Simulation summary

half-Heusler MgNiSb in F-43m by DFT (PBEsol) (remark: without LO-TO splitting) → highest zone-center phonon frequency 259 cm-1
SmBiO2S in P3m1, temperature: 300, carriers: holes, doping: 19 by r2SCAN meta-GGA → mobility of holes at 300 K by AMSET along the second-best axis 11 cm²/(V s), share of polar phonons in the pure crystal's scattering of holes at 300 K 96 %, mobility with 10¹⁹ holes per cm³ at 300 K by AMSET 36 cm²/(V s), conductivity with 10¹⁹ holes per cm³ at 300 K by AMSET 58 S/cm, peak figure of merit with holes at 300 K for an assumed lattice 0.22, holes' deformation potential 0.5 eV
BaNiF$_5$ in P4/mmm by r2SCAN+U → density 4.50 g/cm³, energy above competing phases 85 meV/atom
Mn$_2$(CO$_3$)F$_2$ in C2 by HSE06 hybrid DFT → computed least direct gap 4.76 eV
HfBe in Cmmm by DFT (PBEsol) → bulk modulus 129 GPa
Sr$_4$PCl$_5$ in Immm by HSE06 hybrid DFT → computed least direct gap 2.72 eV
Ac$_2$SnO$_2$S$_3$ in Pnma by r2SCAN meta-GGA → share of O p in the valence edge 29 %
LaNi$_5$P$_3$ in Cmcm by r2SCAN meta-GGA → computed band gap 0.00 eV
BaSiTeO$_6$ in P312 by HSEsol → formation energy -2.26 eV/atom
Hg2P2Se6 in P-1 by HSE06 hybrid DFT → computed band gap 1.63 eV
K3Mg2Cl7 in I4/mmm by r2SCAN+rVV10 → lowest optical vibration at Γ 47 cm⁻¹, highest vibration at Γ, with the longitudinal shift 363 cm⁻¹, mean frequency of the polar vibrations 87 cm⁻¹
Rb4Th3O8 in R-3m by DFT (PBE) → density 5.99 g/cm³, energy above competing phases 146 meV/atom, cohesive energy 5.77 eV/atom